Simulation summary

crystal	symmetry	functional	average distance from the Al site to its 12 nearest neighbors [Å]
monoclinic AlCu11	#12	DFT (r2SCAN)	2.554